Calculated properties

[PET-OMat-S (machine-learned potential)] orthorhombic Ge2 Ta1 Ti1 in No. 47: conventional cell volume = 66.43 Å³, number of formula units Z = 1
[DFT-PBEsol] monoclinic Cu2 In1 La1 O4 in No. 10: conventional cell volume (8 atoms) = 125.8 Å³